Crystal  Symmetry  System  Theory  Remark  net magnetic moment μ [Bohr magnetons per atom]
Na<sub>2</sub>MnO<sub>3</sub>  C2/m, no. 12  -  r2SCAN+U  -  0.0
Ba6IrCu  R-3  -  r2SCAN  -  0.1
RbFeSiO<sub>4</sub>  P2<sub>1</sub>, no. 4  -  r2SCAN+U+rVV10  -  0.0
Rb<sub>2</sub>Mo(O<sub>2</sub>)<sub>4</sub>  P2<sub>1</sub>/c, no. 14  -  r2SCAN  -  0.0
CrRh<sub>4</sub>CuGa<sub>2</sub>  P4/mmm, no. 123  under 7.5 GPa  r2SCAN  -  0.0
YMnSi  P4/nmm, no. 129  -  WC  -  0.6
Sm<sub>11</sub>Ni<sub>4</sub>In<sub>9</sub>  Cmmm, no. 65  -  r2SCAN  4f moments left out  0.0
MnZr<sub>4</sub>Se<sub>8</sub>  C2/m, no. 12  -  r2SCAN  -  0.0